Task: estimate the GGA-PBEsol result for AuSiAs [R3m, No. 160].
Answer: lowest zone-center optical phonon frequency (negative if imaginary) 76.76 cm-1

Q: What does HSE give for Na3GaI4 [I4/mmm, No. 139]?
A: The calculated min. direct gap is 2.764 eV.

Task: estimate the r²SCAN result for Y2Pd6As3 [P-62m, No. 189].
Answer: ε′(633 nm) -0.07 and imaginary dielectric function ε2(633 nm) 19

Task: estimate the r²SCAN result for IrCuZn2 [I4/mmm, No. 139].
Answer: mean net atomic charge of Ir from Bader analysis -0.99 e, mean net atomic charge of Cu from Bader analysis 0.12 e and mean net atomic charge of Zn from Bader analysis 0.43 e